{"compound": "BeCN2", "space_group": "R3m", "method": "r2SCAN+rVV10", "density [g/cm³]": 2.28, "energy above competing phases [meV/atom]": 131, "cohesive energy [eV/atom]": 5.81}
{"compound": "tetragonal Fe4MnLiK4O10", "space_group": "I-42d", "method": "r2SCAN+U", "density [g/cm³]": 3.44, "energy above competing phases [meV/atom]": 75}
{"compound": "Fr5Co2O7", "space_group": "Pc", "method": "r2SCAN+U", "density [g/cm³]": 6.26, "energy above competing phases [meV/atom]": 72}
{"compound": "Sc2NiAl4Si2", "space_group": "I4/mmm", "method": "DFT-r2SCAN", "density [g/cm³]": 3.51, "cohesive energy [eV/atom]": 4.64, "states at Fermi level [per eV per atom]": 0.32}
{"compound": "monoclinic AlNaSi2S6", "space_group": "Cc", "method": "DFT-r2SCAN", "density [g/cm³]": 2.11, "cohesive energy [eV/atom]": 4.21}
{"compound": "K3MnS4", "space_group": "I-43m", "method": "DFT-r2SCAN", "density [g/cm³]": 2.26, "energy above competing phases [meV/atom]": 91, "cohesive energy [eV/atom]": 3.27}
{"compound": "orthorhombic intermetallic Mg2Cu", "space_group": "Pnma", "method": "DFT (LDA)", "density [g/cm³]": 3.74, "states at Fermi level [per eV per atom]": 0.35}
{"compound": "rhombohedral thallium actinium telluride TlAcTe2", "space_group": "R3m", "method": "r2SCAN+rVV10", "density [g/cm³]": 7.07, "energy above competing phases [meV/atom]": 58, "cohesive energy [eV/atom]": 4.09}
{"compound": "T2-Nb5SiB2", "method": "DFT-r2SCAN", "density [g/cm³]": 7.52, "energy above competing phases [meV/atom]": -25, "cohesive energy [eV/atom]": 6.88, "states at Fermi level [per eV per atom]": 0.37}
{"compound": "Na2BeSi5O12", "space_group": "C2", "method": "DFT-r2SCAN", "density [g/cm³]": 2.48, "energy above competing phases [meV/atom]": 26, "cohesive energy [eV/atom]": 6.04}
{"compound": "hexagonal calcium europium arsenide CaEuAs2", "space_group": "P63/mmc", "method": "DFT-r2SCAN", "density [g/cm³]": 5.20, "energy above competing phases [meV/atom]": 32, "cohesive energy [eV/atom]": 3.79, "states at Fermi level [per eV per atom]": 0.17}
{"compound": "rhombohedral ThCm2O5", "space_group": "R-3m", "method": "DFT-r2SCAN", "density [g/cm³]": 11.23, "energy above competing phases [meV/atom]": 20, "cohesive energy [eV/atom]": 7.20}
{"compound": "orthorhombic titanium nitride Ti3N2", "space_group": "Immm", "method": "DFT-PBEsol", "density [g/cm³]": 5.13, "states at Fermi level [per eV per atom]": 0.47}
{"compound": "monoclinic TeIBr", "space_group": "P21/m", "method": "DFT-r2SCAN", "density [g/cm³]": 5.11, "energy above competing phases [meV/atom]": 69, "cohesive energy [eV/atom]": 1.78}
{"compound": "Ba2Th5Si12", "space_group": "P6/mmm", "method": "r2SCAN+rVV10", "density [g/cm³]": 6.70, "energy above competing phases [meV/atom]": 46, "cohesive energy [eV/atom]": 5.55, "states at Fermi level [per eV per atom]": 0.51}
{"compound": "anti-Ruddlesden–Popper Ba4As2O", "space_group": "I4/mmm", "method": "DFT-r2SCAN", "density [g/cm³]": 5.14, "energy above competing phases [meV/atom]": -18, "cohesive energy [eV/atom]": 4.16}